Cs3PrAc2Te6 (C2/m) / r²SCAN+rVV10 / effective electron mass in the b direction 0.45 m_0 / conduction-band effective mass at 3° from the a axis 0.46 m_0 / electron effective mass at 3° from the normal to the ab plane 0.63 m_0
NaVO2(IO3)2·H2O (P2_1, No. 4) / r²SCAN+rVV10 / stiffness coefficient c46 0.8 GPa